Simulation summary

We ran PET-MAD-S 1.6+D3(BJ) (machine-learned potential) on C4F12P2 (P-1) and found that its cell volume V (18 atoms) is 236.8 Å³. We ran r²SCAN on TiNi$_{2}$Si$_{6}$ (C2/m, no. 12) and found that its cell volume V is 252.6 Å³ and its number of formula units Z is 2.